DFT results

At the r2SCAN meta-GGA level, Hf2MoCo (space group P4/mmm) shows a hafnium 5d occupation number per atom of 3.0, a normalized first moment of the occupied Hf 5d projected density of states about E_F of -1.95 eV, a molybdenum 4d occupation number per atom of 5.5, a normalized first moment of the occupied Mo 4d projected density of states about E_F of -1.53 eV, a cobalt 3d occupation number per atom of 7.8 and a normalized first moment of the occupied Co 3d projected density of states about E_F of -1.92 eV.
According to r²SCAN+rVV10, Na6At5Cl (space group C2/m) has an average Bader charge of Na of 0.86 e, an average Bader charge of At of -0.85 e and an average Bader charge of Cl of -0.92 e.
At the DFT (PBEsol) level, PdNiSi₂ (space group Pmc2₁) shows a room-temperature resistivity of 13.7 uOhm cm.
According to r2SCAN meta-GGA, Ba₃ZrRuO₇ (space group I4mm) has a bulk/shear modulus ratio of 1.89, a P-wave velocity V_P of 5.73 km s⁻¹, a transverse sound velocity of 3.19 km s⁻¹, an average elastic wave velocity v_m of 3.55 km s⁻¹, a T_D of 427 K and a minimal lattice thermal conductivity (k_min) of 1.1 W/m-K.